DFT results

[r²SCAN] zinc blende GaP: volume of the unit cell = 164.4 Å³, number of formula units Z = 4